First-principles data

HISS run on CSe2 in Pa-3 finished: CBM effective mass = 1.54 m_e
r²SCAN+rVV10 run on K2Y2US6 in C2/m finished: CBM effective mass = 26.00 m_e
r²SCAN+U run on Li4PbFeO6 in C2 finished: CBM effective mass = 3.40 m_e
rVV10 run on C2I4O2Pt2 in C2/c, (001) biaxial strain, ε = -0.75% (remark: doubtful) finished: CBM effective mass = 1.50 m_e